At the r2SCAN meta-GGA level, orthorhombic BaGe (space group Cmcm) shows a magnetic moment of 0.00 μB per formula unit.

At the EV93 level, orthorhombic DyTi2InGa3 (space group Fmm2) (remark: another spin order may be lower) shows a magnetic moment of 4.48 μB per formula unit.

According to r2SCANh, orthorhombic TiB2O5 (space group Amm2) has a magnetic moment of 0.00 μB per formula unit.

At the r2SCAN meta-GGA level, BaMg2PtAl (space group P4/mmm) shows a magnetic moment of 0.91 μB per formula unit.

According to AM05+U, infinite-layer YNiO2 (remark: doubtful) has a magnetic moment of 0.00 μB per formula unit.

At the r2SCAN meta-GGA level, Tb3NbO7 (space group C2221) (remark: 4f moments left out) shows a magnetic moment of 0.00 μB per formula unit.

According to r2SCAN+rVV10, NaGdCl4 (space group P-1) has a magnetic moment of 0.00 μB per formula unit.

At the r2SCAN meta-GGA level, V4C3 (space group Cmmm) shows a magnetic moment of 0.00 μB per formula unit.

According to GGA-PBE, Fe3Al (space group Pm-3n) has a magnetic moment of 6.45 μB per formula unit.

According to HSE06 hybrid DFT, trigonal NaMgCuF6 (space group P312) (remark: other calculations of this phase find no net moment) has a magnetic moment of 2.00 μB per formula unit.

At the GGA-PBEsol level, Y2CoNi3Si4 (space group P-4m2) (remark: other calculations of this phase find no net moment) shows a magnetic moment of 0.53 μB per formula unit.

According to r2SCAN meta-GGA, Ta6Ru6AsTe23 (space group Cm) has a magnetic moment of 0.00 μB per formula unit.

According to r2SCAN meta-GGA, tetragonal ReIr3B2 (space group I4/mmm) has a magnetic moment of 0.00 μB per formula unit.

At the r2SCAN meta-GGA level, hexagonal Pd6Sn2Si (space group P-62m) shows a magnetic moment of 0.00 μB per formula unit.

At the r2SCAN meta-GGA level, tetragonal GaZr2SiTe2 (space group P-4m2) shows a magnetic moment of 0.00 μB per formula unit.

At the AM05 level, awaruite (Ni3Fe) shows a magnetic moment of 4.71 μB per formula unit.

At the HSE06 hybrid DFT level, rhombohedral Ge9Si8 (space group R-3m) shows a magnetic moment of 0.00 μB per formula unit.

At the r2SCAN+U level, triclinic KAg2NpBr8 (space group P-1) shows a magnetic moment of 0.00 μB per formula unit.

At the r2SCAN meta-GGA level, CeNiGe (space group P63/mmc) shows a magnetic moment of 0.00 μB per formula unit.

At the r2SCAN meta-GGA level, monoclinic PdPtF6 (space group P21/c) shows a magnetic moment of 2.0 μB per formula unit.

According to GGA-PBEsol, orthorhombic Fe3Zn3C (space group Pbcm) has a magnetic moment of 4.44 μB per formula unit.

According to r2SCAN+U, LiReO4 (space group F-43m) has a magnetic moment of 0.00 μB per formula unit.

According to optB86b-vdW+SOC, tetragonal Ir4Ni4Pd (space group I4/mmm) (remark: another spin order may be lower) has a magnetic moment of 1.68 μB per formula unit.

According to vdW-DF-cx, trigonal LaAlI (space group P-3m1) has a magnetic moment of 0.00 μB per formula unit.